First-principles data

Crystal, Symmetry, Functional, Result
LaNi2Au3Sb4, Pm, r2SCAN+rVV10, volume of the conventional unit cell 437.2 Å³; number of formula units Z 2
Ge₂O₃, "R-3, #148", rVV10, unit cell volume (hexagonal axes) 414.4 Å³; number of atoms in the cell 30